- TaIr<sub>8</sub> [I4/mmm]: the bands' velocities (r2SCAN, with PBEsol's spin-orbit correction) r²SCAN intraband plasma frequency with spin-orbit coupling correction, if any 4.96 eV